Computed values

According to Boltzmann equation in r²SCAN, with Be's mass set to 31, phenakite-type BeN4P2 (temperature: 300, grain: 20, mass of: Be, mass: 31.0) has an average lattice thermal conductivity at 300 K (BTE, r2SCAN) with the atomic mass of one element changed of 67.80 W/(m K), a lattice thermal conductivity along the most conductive direction at 300 K (BTE, r2SCAN, atomic mass of one element changed) of 90.61 W/(m K), a smallest principal component of the lattice thermal conductivity tensor at 300 K from the Boltzmann transport equation with r²SCAN and a modified mass for one element of 56.39 W/(m K), a κL,max/κL,min at 300 K (r²SCAN, BTE, mass of one element modified) of 1.61, a direction-averaged κL at 300 K without isotope scattering (r2SCAN phonon BTE, modified atomic mass for one element) of 67.83 W/(m K) and an average phonon linewidth-to-frequency ratio at 300 K from the r2SCAN Boltzmann transport equation with the mass of one element modified of 0.40 %.
According to Boltzmann equation in r²SCAN, with S's mass set to 88.9, hexagonal HSY in P-6m2, no. 187 (temperature: 300, mass of: S, mass: 88.9) has an average lattice thermal conductivity at 300 K (BTE, r2SCAN) with the atomic mass of one element changed of 28.24 W/(m K), a lattice thermal conductivity along the most conductive direction at 300 K (BTE, r2SCAN, atomic mass of one element changed) of 28.81 W/(m K), a smallest principal component of the lattice thermal conductivity tensor at 300 K from the Boltzmann transport equation with r²SCAN and a modified mass for one element of 27.96 W/(m K), a κL,max/κL,min at 300 K (r²SCAN, BTE, mass of one element modified) of 1.03, a direction-averaged κL at 300 K without isotope scattering (r2SCAN phonon BTE, modified atomic mass for one element) of 31.39 W/(m K) and an average phonon linewidth-to-frequency ratio at 300 K from the r2SCAN Boltzmann transport equation with the mass of one element modified of 0.20 %.
According to Boltzmann equation in r²SCAN, with Hg's mass set to 65, defect chalcopyrite Al2HgTe4 (temperature: 300, mass of: Hg, mass: 65.0) has an average lattice thermal conductivity at 300 K (BTE, r2SCAN) with the atomic mass of one element changed of 3.12 W/(m K), a lattice thermal conductivity along the most conductive direction at 300 K (BTE, r2SCAN, atomic mass of one element changed) of 3.26 W/(m K), a smallest principal component of the lattice thermal conductivity tensor at 300 K from the Boltzmann transport equation with r²SCAN and a modified mass for one element of 3.05 W/(m K), a κL,max/κL,min at 300 K (r²SCAN, BTE, mass of one element modified) of 1.07, a direction-averaged κL at 300 K without isotope scattering (r2SCAN phonon BTE, modified atomic mass for one element) of 3.16 W/(m K) and an average phonon linewidth-to-frequency ratio at 300 K from the r2SCAN Boltzmann transport equation with the mass of one element modified of 1.33 %.
According to Boltzmann equation in r²SCAN, with Te's mass set to 32.1, monoclinic Cu2GeS3TeZn in Cm, no. 8 (temperature: 300, mass of: Te, mass: 32.1) has an average lattice thermal conductivity at 300 K (BTE, r2SCAN) with the atomic mass of one element changed of 6.62 W/(m K), a lattice thermal conductivity along the most conductive direction at 300 K (BTE, r2SCAN, atomic mass of one element changed) of 7.03 W/(m K), a smallest principal component of the lattice thermal conductivity tensor at 300 K from the Boltzmann transport equation with r²SCAN and a modified mass for one element of 6.29 W/(m K), a κL,max/κL,min at 300 K (r²SCAN, BTE, mass of one element modified) of 1.12, a direction-averaged κL at 300 K without isotope scattering (r2SCAN phonon BTE, modified atomic mass for one element) of 6.69 W/(m K) and an average phonon linewidth-to-frequency ratio at 300 K from the r2SCAN Boltzmann transport equation with the mass of one element modified of 2.74 %.
According to Boltzmann equation in r²SCAN, with Ca's mass set to 24.3, CaMg2N2 in P-3m1 (temperature: 300, mass of: Ca, mass: 24.3) has an average lattice thermal conductivity at 300 K (BTE, r2SCAN) with the atomic mass of one element changed of 17.59 W/(m K), a lattice thermal conductivity along the most conductive direction at 300 K (BTE, r2SCAN, atomic mass of one element changed) of 18.13 W/(m K), a smallest principal component of the lattice thermal conductivity tensor at 300 K from the Boltzmann transport equation with r²SCAN and a modified mass for one element of 16.50 W/(m K), a κL,max/κL,min at 300 K (r²SCAN, BTE, mass of one element modified) of 1.10, a direction-averaged κL at 300 K without isotope scattering (r2SCAN phonon BTE, modified atomic mass for one element) of 18.17 W/(m K) and an average phonon linewidth-to-frequency ratio at 300 K from the r2SCAN Boltzmann transport equation with the mass of one element modified of 1.59 %.
At the Boltzmann equation in r²SCAN, with H's mass set to 19 level, tetragonal H4K2Ni in I4/mmm, no. 139 (temperature: 300, mass of: H, mass: 19.0) shows an average lattice thermal conductivity at 300 K (BTE, r2SCAN) with the atomic mass of one element changed of 1.49 W/(m K), a lattice thermal conductivity along the most conductive direction at 300 K (BTE, r2SCAN, atomic mass of one element changed) of 1.51 W/(m K), a smallest principal component of the lattice thermal conductivity tensor at 300 K from the Boltzmann transport equation with r²SCAN and a modified mass for one element of 1.44 W/(m K), a κL,max/κL,min at 300 K (r²SCAN, BTE, mass of one element modified) of 1.05, a direction-averaged κL at 300 K without isotope scattering (r2SCAN phonon BTE, modified atomic mass for one element) of 1.49 W/(m K) and an average phonon linewidth-to-frequency ratio at 300 K from the r2SCAN Boltzmann transport equation with the mass of one element modified of 6.30 %.
At the Boltzmann equation in r²SCAN, with Y's mass set to 231 level, tetragonal O4PaY in I4_1/amd, no. 141 (temperature: 300, mass of: Y, mass: 231.0) shows an average lattice thermal conductivity at 300 K (BTE, r2SCAN) with the atomic mass of one element changed of 9.60 W/(m K), a lattice thermal conductivity along the most conductive direction at 300 K (BTE, r2SCAN, atomic mass of one element changed) of 10.02 W/(m K), a smallest principal component of the lattice thermal conductivity tensor at 300 K from the Boltzmann transport equation with r²SCAN and a modified mass for one element of 9.39 W/(m K), a κL,max/κL,min at 300 K (r²SCAN, BTE, mass of one element modified) of 1.07, a direction-averaged κL at 300 K without isotope scattering (r2SCAN phonon BTE, modified atomic mass for one element) of 9.60 W/(m K) and an average phonon linewidth-to-frequency ratio at 300 K from the r2SCAN Boltzmann transport equation with the mass of one element modified of 2.44 %.